the CuInO<sub>2</sub>(11-20) (R-3m)/AlInAs<sub>2</sub>(112) (P-4m2) [zincblende (110)] interface was studied in r2SCAN+rVV10 with HSE06 band edges, where its hole barrier from CuInO<sub>2</sub> into AlInAs<sub>2</sub> equals -0.94 eV and its electron barrier from AlInAs<sub>2</sub> into CuInO<sub>2</sub> equals -0.65 eV.

Within r2SCAN+rVV10, Y<sub>2</sub>Te<sub>2</sub>Se in No. 72 (remark: has imaginary modes) is found to have a maximum imaginary frequency in the phonon spectrum (given as negative) of -26 cm^-1.